formula	symmetry	theory	result
cubic intermetallic LuNbAl4	#216	r2SCAN-L	unit cell volume (24 atoms) 410.3 Å³
cubic intermetallic Y2AgSn	#225	PET-OMAD-S (machine-learned potential)	unit cell volume 386.8 Å³; number of formula units Z 4
tetragonal intermetallic MgYSn2	#139	HSE06	unit cell volume 196.4 Å³; number of atoms in the cell 8; volume per atom 24.55 Å³
rhombohedral Li2Y2Ge2Mo9O24	#160	r2SCAN+rVV10	unit cell volume (hexagonal axes) 1419 Å³; number of formula units Z 3; volume per atom 12.13 Å³